First-principles data

crystal & symmetry & case & functional & ΔE$_{f}$ [eV atom⁻¹] \\
\hline
TaNbMo2S8 & Pm & 2 + 2 superlattice & r2SCAN+D3(BJ) & -1.16 \\